Calculated properties

Compound & Symmetry & Functional & Result \\
\hline
tetragonal CaMg2Ga & P4/nmm, No. 129 & DFT (r2SCAN) & magnitude of C_Q(Ga) 8.15 MHz; maximum gallium nuclear quadrupole resonance (NQR) frequency 4.08 MHz \\
ZrPd2Au & Pmmn & DFT (r2SCAN) & magnitude of C_Q(Pd) 18.1 MHz; maximum palladium nuclear quadrupole resonance (NQR) frequency 5.31 MHz \\
monoclinic ordered Mg0.5Zn0.5Zr & Cm, No. 8 & DFT (r2SCAN) & magnitude of C_Q(Zn) 12.1 MHz; maximum zinc nuclear quadrupole resonance (NQR) frequency 3.61 MHz \\
orthorhombic Ca2Ge2Bi & Cmmm, No. 65 & r2SCAN+rVV10 & magnitude of C_Q(Ge) 49.6 MHz; maximum germanium nuclear quadrupole resonance (NQR) frequency 8.24 MHz; electric field gradient (EFG) V_zz at bismuth nuclei 87.8 ×10²¹ V/m²; η of the EFG at Bi 0.32; magnitude of C_Q(Bi) 896 MHz; maximum bismuth nuclear quadrupole resonance (NQR) frequency 148 MHz \\